mBEEF gives the Fe-Pd-Ni compound FePdNi (space group No. 187) a unit cell volume (Z = 1) of 37.58 Å³ and a volume per atom of 12.53 Å³. r2SCAN gives Au5Zn2Al2 (space group C2/m) a conventional cell volume of 300.4 Å³, a number of atoms in the cell of 18 and a volume per atom of 16.69 Å³. MS-B86bl predicts that Al₂CuPSe₂ (space group No. 119) has a unit cell volume (12 atoms) of 258.6 Å³. vdW-DF-cx gives MnCoNiLi₃O₆ (space group No. 5) a unit cell volume (24 atoms) of 199.7 Å³. r2SCAN+U predicts that Rb₂VO₈P₂ (space group No. 62) has a cell volume (52 atoms) of 857.5 Å³. r2SCAN+rVV10 gives the niobium molybdenum telluride NbMoTe₄ (space group No. 164) a unit cell volume of 318.7 Å³ and a number of atoms in the cell of 12. r2SCAN gives the La-Y-Mg-Cu compound La₄Y₇Mg₇Cu₂ (space group No. 99) a unit cell volume of 556.8 Å³, a number of atoms in the cell of 20 and a volume per atom of 27.84 Å³. r2SCAN predicts that Ba2AgAuBi2 (space group Pmmn) has a cell volume V of 399.6 Å³ and a number of atoms in the cell of 12. PBEsol predicts that BaTl2S2Se2 (space group Cccm) has a cell volume V (Z = 4) of 831.1 Å³. r2SCAN predicts that Y₆Cs₂Ge₅Se₇ (space group No. 1) has a cell volume (20 atoms) of 593.2 Å³. LDA predicts that InP (space group P-6m2) has a cell volume (2 atoms) of 40.98 Å³ and a volume per atom of 20.49 Å³. PBEsol gives the lithium titanium oxide Li₄TiO₄ (space group No. 63) a conventional cell volume (36 atoms) of 355.5 Å³ and a volume per atom of 9.876 Å³. MACE-MPA-0 (machine-learned potential) predicts that L12 Al₃Mg has a volume of the unit cell of 71.19 Å³ and a number of atoms in the cell of 4. rMS-RPBEl predicts that A15 AuZr₃ (space group No. 223) has a volume of the unit cell (Z = 2) of 166.6 Å³ and a volume per atom of 20.82 Å³. PET-OMAD-S (machine-learned potential) gives the magnesium aluminum hafnium nitride MgAl₄HfN₆ (space group No. 8) a conventional cell volume of 274.4 Å³ and a number of atoms in the cell of 24. r2SCAN+rVV10 predicts that NiAs-type MgS has a unit cell volume (4 atoms) of 70.20 Å³ and a volume per atom of 17.55 Å³. r2SCAN+rVV10 predicts that Mg2Ga2PN5 (space group Cmc21) has a conventional cell volume of 443.6 Å³, a number of formula units Z of 4 and a volume per atom of 11.09 Å³. r2SCAN predicts that the Nb-Mo-Co compound Nb₃MoCo₂ (space group No. 42) has a unit cell volume (24 atoms) of 359.6 Å³. OFR2 predicts that rhombohedral SbI3 (space group R-3) has a conventional cell volume (hexagonal axes) of 990.5 Å³ and a number of atoms in the cell of 24. r2SCAN+rVV10 predicts that the tin telluride SnTe₅ (space group No. 164) has a cell volume V of 188.1 Å³, a number of formula units Z of 1 and a volume per atom of 31.35 Å³. r2SCAN gives the Ti-Ir compound TiIr (space group No. 123) a volume of the unit cell of 29.83 Å³, a number of atoms in the cell of 2 and a volume per atom of 14.91 Å³. GFN1-xTB (tight binding) predicts that the lead magnesium selenide Pb₆MgSe₇ (space group No. 166) has a unit cell volume (hexagonal axes) of 1057 Å³ and a number of formula units Z of 3. r2SCAN predicts that the La-Cu-Au-Al compound La₂CuAu₃Al₄ (space group No. 115) has a unit cell volume of 203.4 Å³ and a number of atoms in the cell of 10. r2SCAN+D3(BJ) gives InIBr₂ (space group No. 8) a volume of the unit cell of 556.1 Å³ and a number of atoms in the cell of 16.